First-principles data

MnCoGeO4 (C2/m, #12) by PBE+U → unit cell volume (56 atoms) 633.4 Å³, volume per atom 11.31 Å³
Sr2RuNbO6 (P4/mmm, #123) by DFT-PBEsol → unit cell volume 124.4 Å³, number of formula units Z 1, volume per atom 12.44 Å³
Ge6Si6PS26 (P1) by r²SCANh → unit cell volume 1812 Å³, number of atoms in the cell 78
Ag12In3Bi (Im-3m) by DFT-PBEsol → unit cell volume (Z = 2) 583.2 Å³
Ag2Cr3TaS8 (Pmna) by DFT-r2SCAN → unit cell volume 539.8 Å³, number of atoms in the cell 28
YCuIn (P-62m) by PET-MAD-S 1.6 (machine-learned potential) → unit cell volume (9 atoms) 189.1 Å³
BaFe2N2 (I4/mmm) by DFT-r2SCAN → unit cell volume (10 atoms) 137.6 Å³
HfZr2TiS8 (C222, #21) by rMS-RPBEl → unit cell volume (24 atoms) 572.9 Å³
Zr2P2O (C2/m, #12) by SG4 → unit cell volume 359.4 Å³, number of formula units Z 4
Ba2CoSbO6 (C2/m, #12) by r²SCAN+U → unit cell volume (40 atoms) 553.2 Å³
Fe4PdPt (F-43m, #216) by DFT-r2SCAN → unit cell volume (Z = 4) 311.8 Å³
HfSeS (P-3m1, #164) by vdW-DF-C09 → unit cell volume (6 atoms) 138.2 Å³, volume per atom 23.04 Å³
HfPtPd2 (P4/mmm, #123) by HSEsol+SOC → unit cell volume 61.67 Å³, number of atoms in the cell 4
FeGa4 (Im-3m) by DFT-PBEsol (remark: doubtful) → unit cell volume (10 atoms) 166.0 Å³
CaMgAgAuGa (C222_1, #20) by WC → unit cell volume 420.7 Å³, number of formula units Z 4, volume per atom 21.03 Å³
4H-SiC (P63mc) by PET-OMat-S (machine-learned potential) → unit cell volume 83.93 Å³, number of atoms in the cell 8
V7Rh (I4/mmm, #139) by SevenNet-0 (machine-learned potential) → unit cell volume 217.0 Å³, number of atoms in the cell 16
pyrochlore Pb2Ta2O7 by DFT-PBEsol → unit cell volume (Z = 8) 1225 Å³, volume per atom 13.92 Å³
MgRh2Al10 (Cmcm) by DFT-r2SCAN → unit cell volume (Z = 4) 824.7 Å³
RaVSe3 (Cmc2_1, #36) by r²SCAN+rVV10 → unit cell volume 520.2 Å³, number of atoms in the cell 20
tetragonal Ag2CdI4 (I-42m, #121) by r²SCAN+rVV10 → unit cell volume (14 atoms) 512.8 Å³
orthorhombic PtSi (Pnma, #62) by DFT-r2SCAN → unit cell volume (8 atoms) 120.8 Å³
Pt2CuGa (P4/mmm) by HSE12s → unit cell volume (Z = 1) 55.84 Å³, volume per atom 13.96 Å³
AsOFCl2 (P2_1/c, #14) by PET-OMat-S+D3(BJ) (machine-learned potential) → unit cell volume 462.8 Å³, number of formula units Z 4
W2Ta (I4/mmm, #139) by rSCAN → unit cell volume (6 atoms) 98.20 Å³, volume per atom 16.37 Å³
YAu2Al3 (P6/mmm, #191) by DFT-PBEsol → unit cell volume 109.9 Å³, number of atoms in the cell 6
ordered RuSi0.5Ge0.5 (P3m1, #156) by DFT-r2SCAN → unit cell volume (12 atoms) 156.4 Å³
ZrSn2Se6 (P-31m, #162) by HSE06+D3 → unit cell volume (9 atoms) 243.2 Å³, volume per atom 27.02 Å³
Ge5Se2I6 (C2/m, #12) by r²SCAN+rVV10 → unit cell volume (26 atoms) 811.2 Å³
Zn4SSeTe2 (I-42m) by Stillinger-Weber (force field) → unit cell volume (16 atoms) 398.7 Å³
MgMnS2 (P-4m2, #115) by SevenNet-0+D3(BJ) (machine-learned potential) → unit cell volume 86.00 Å³, number of formula units Z 1, volume per atom 21.50 Å³
Ti2TaC (P6_3/mmc, #194) by HSE03 → unit cell volume (Z = 2) 113.6 Å³